Calculated properties

Crystal & Symmetry & Method & Remark & Result \\
\hline
NbHfSi$_{2}$CGe$_{3}$ & Cm, no. 8 & MACE-MPA-0 (machine-learned potential) & - & unit cell volume (16 atoms) 268.9 Å³ \\
Cr$_{2}$K$_{3}$Br$_{9}$ & P6$_{3}$/m, no. 176 & r2SCAN+U+rVV10 & - & unit cell volume (28 atoms) 829.4 Å³; volume per atom 29.62 Å³ \\
rhombohedral NiS & - & PET-MAD-S 1.6 (machine-learned potential) & - & unit cell volume (hexagonal axes, 18 atoms) 245.9 Å³; volume per atom 13.66 Å³ \\
Nb2BS & P63/mmc & r2SCAN & - & unit cell volume (8 atoms) 113.7 Å³ \\
ErCo6Ni6B6 & #166 & PBE & - & unit cell volume (hexagonal axes) 563.2 Å³; number of formula units Z 3; volume per atom 9.880 Å³ \\
NbCsOBr$_{4}$ & C2, no. 5 & HSEsol & - & unit cell volume (Z = 2) 428.1 Å³; volume per atom 30.58 Å³ \\
PtBaSi$_{3}$ & I4mm, no. 107 & r2SCAN & - & unit cell volume (Z = 2) 197.4 Å³ \\
Ag$_{2}$Y$_{7}$NaSi$_{6}$As$_{4}$ & Cm, no. 8 & r2SCAN & - & unit cell volume (Z = 2) 882.0 Å³; volume per atom 22.05 Å³ \\
PdHg$_{2}$Ag$_{2}$F$_{18}$ & P$\bar{3}$, no. 147 & r2SCAN & - & unit cell volume (Z = 1) 328.2 Å³; volume per atom 14.27 Å³ \\
Ge4Si & I-4m2 & PBEsol & - & unit cell volume 443.6 Å³; number of atoms in the cell 20 \\
Ta2MoN5 & C2/m & r2SCAN & - & unit cell volume 401.0 Å³; number of formula units Z 4 \\
La4Rh3Zn & Pmm2 & r2SCAN & - & unit cell volume (8 atoms) 196.6 Å³ \\
ZnAu$_{2}$Sc & P4/mmm, no. 123 & PBEsol & - & unit cell volume (Z = 1) 68.30 Å³ \\
BeTe & F$\bar{4}$3m, no. 216 & HSE06+D3 & - & unit cell volume 170.2 Å³; number of formula units Z 4 \\
CuHfSi$_{2}$ & P4/nmm, no. 129 & BLYP & - & unit cell volume 129.3 Å³; number of atoms in the cell 8 \\
Ga$_{2}$Hf$_{8}$SiGe & P422, no. 89 & PBEsol & - & unit cell volume 225.7 Å³; number of formula units Z 1 \\
BeSr$_{3}$N$_{2}$O & P4/mmm, no. 123 & r2SCAN & - & unit cell volume 120.3 Å³; number of atoms in the cell 7; volume per atom 17.19 Å³ \\
Bi2Te3 & R-3c & r2SCAN+rVV10 & - & unit cell volume (hexagonal axes, 30 atoms) 1131 Å³; volume per atom 37.70 Å³ \\
VSe & P6$_{3}$/mmc, no. 194 & PBEsol & not the ground state & unit cell volume (Z = 2) 67.22 Å³; volume per atom 16.80 Å³ \\
AlAgScLi & F$\bar{4}$3m, no. 216 & PBEsol & - & unit cell volume (16 atoms) 263.7 Å³ \\
ScN & P$\bar{6}$m2, no. 187 & r2SCAN+rVV10 & - & unit cell volume 23.16 Å³; number of atoms in the cell 2 \\
Li$_{3}$FrS$_{2}$ & P$\bar{3}$m1, no. 164 & BLYP+D4+SOC & - & unit cell volume 200.7 Å³; number of atoms in the cell 6 \\
Cd$_{3}$BeTe$_{4}$ & P$\bar{4}$3m, no. 215 & MACE-MPA-0+D3(BJ) (machine-learned potential) & - & unit cell volume (Z = 1) 251.0 Å³; volume per atom 31.38 Å³ \\
ordered Mg$_{0.5}$Cd$_{0.5}$Se & P$\bar{4}$m2, no. 115 & HSE06 & - & unit cell volume 220.8 Å³; number of atoms in the cell 8 \\